Computed values

According to r2SCAN, harmonic, WOs3 (P63/mmc) has a minimum optical phonon frequency at q = 0 (r2SCAN, imaginary given as negative) of 105 cm-1, a frequency of the top phonon branch at Γ at the r2SCAN level, ignoring LO-TO splitting of 202 cm-1, a r2SCAN frequency of the softest cell-doubling mode (imaginary shown as negative) of 94 cm-1, a wavenumber of the largest imaginary mode at the r²SCAN level (written as negative, 0 if absent) of 0 cm-1, a highest r2SCAN phonon frequency of 213 cm-1 and a phonon DOS centroid (r2SCAN) of 154 cm-1.
According to r2SCAN, harmonic, monoclinic Ti$_{5}$MoN$_{6}$ (No. 12) has a minimum optical phonon frequency at q = 0 (r2SCAN, imaginary given as negative) of -86 cm-1, a frequency of the top phonon branch at Γ at the r2SCAN level, ignoring LO-TO splitting of 617 cm-1, a r2SCAN frequency of the softest cell-doubling mode (imaginary shown as negative) of -90 cm-1, a wavenumber of the largest imaginary mode at the r²SCAN level (written as negative, 0 if absent) of -90 cm-1 and a highest r2SCAN phonon frequency of 620 cm-1.